First-principles data

## trigonal magnesium niobium oxide MgNb$_{2}$O$_{6}$(10-11) surface [P-3, trigonal]
r2SCAN results
surface energy: 0.6 J/m²

## monoclinic lanthanum yttrium molybdenum oxide LaY$_{15}$Mo$_{16}$O$_{48}$(010) surface [Cm, monoclinic]
r2SCAN+U results
remark: may be polar
surface energy: 1.9 J/m²

## rock salt ScAs(111) surface, terminated by half a plane of As, with Sc beneath
r2SCAN results
surface energy: 1.9 J/m²

## trigonal Fe-Ni compound Fe$_{2}$Ni$_{7}$(0001) surface [P-31m, trigonal], 18.1 Å thick layer
optB88-vdW results
remark: doubtful: it includes the strain energy of another functional's geometry
surface energy: 2.3 J/m²